DFT results

triclinic AgMnO2 (space group P-1, #2) by PBEsol => volume of the unit cell 48.29 Å³, number of atoms in the cell 4
Zr2Mn6B (space group Fm-3m) by PBEsol => volume of the unit cell 459.4 Å³, number of formula units Z 4
La2O2Te (space group I4/mmm) by r2SCAN => volume of the unit cell 224.6 Å³, number of formula units Z 2
tetragonal PdIn2Br4Cl2 (space group I4/mmm, #139) by r2SCAN => volume of the unit cell (Z = 2) 517.0 Å³
tetragonal AgAl3 (space group P4/nmm, #129) by r2SCAN => volume of the unit cell 130.1 Å³, number of formula units Z 2
hexagonal ScAgGa (space group P6_3/mmc, #194) by PET-MAD-S 1.6 (machine-learned potential) => volume of the unit cell 110.2 Å³, number of formula units Z 2
orthorhombic Sr2Ga3 (space group Cmcm, #63) by r2SCAN => volume of the unit cell 557.8 Å³, number of atoms in the cell 20, volume per atom 27.89 Å³
orthorhombic UCu2 (space group Cmcm, #63) by PBEsol => volume of the unit cell 190.5 Å³, number of formula units Z 4, volume per atom 15.88 Å³
orthorhombic In3AlNP3 (space group Amm2, #38) by GAM => volume of the unit cell 353.6 Å³, number of atoms in the cell 16, volume per atom 22.10 Å³
trigonal InGaTe (space group P3m1, #156) by r²SCAN+rVV10 => volume of the unit cell (3 atoms) 80.37 Å³, volume per atom 26.79 Å³
orthorhombic zinc metatitanate (space group Pna2_1, #33) by r2SCAN => volume of the unit cell 199.7 Å³, number of formula units Z 4
LaNi2Zn3 (space group Pnma) by r2SCAN => volume of the unit cell 400.1 Å³, number of formula units Z 4
orthorhombic SnGe2SiO8 (space group Imm2, #44) by LDA => volume of the unit cell 227.4 Å³, number of formula units Z 2
orthorhombic LuHfNO2 (space group I2_12_12_1, #24) by PBEsol => volume of the unit cell (Z = 4) 251.9 Å³, volume per atom 12.60 Å³
tetragonal GST124 (space group I-4m2, #119) by GAM => volume of the unit cell 489.6 Å³, number of formula units Z 2
trigonal Li5BiI2 (space group P3m1, #156) by r²SCAN+rVV10 => volume of the unit cell (Z = 1) 207.0 Å³
rhombohedral CdAlSbTe (space group R3m, #160) by r²SCAN+rVV10 => volume of the unit cell (hexagonal axes) 759.8 Å³, number of atoms in the cell 24
monoclinic HfRu2TiN2 (space group Pm, #6) by r2SCAN => volume of the unit cell 74.47 Å³, number of formula units Z 1
monoclinic Zr5Ti3Se8 (space group Cm, #8) by PET-MAD-S 1.6 (machine-learned potential) => volume of the unit cell (32 atoms) 628.7 Å³
SnS2 (space group Fd-3m) by r²SCAN+rVV10 => volume of the unit cell 1114 Å³, number of formula units Z 16
tetragonal Zr4In (space group I4/m, #87) by r2SCAN => volume of the unit cell (Z = 2) 227.8 Å³
monoclinic aluminum monotelluride (space group P2_1/c, #14) by r²SCAN+rVV10 => volume of the unit cell (Z = 4) 264.5 Å³
cubic calcium hexaboride (space group Pm-3m, #221) by CHGNet 0.3.0 (machine-learned potential) => volume of the unit cell 70.70 Å³, number of atoms in the cell 7
hexagonal SrSnTe3 (space group P6_3/mmc, #194) by PBEsol => volume of the unit cell 328.3 Å³, number of formula units Z 2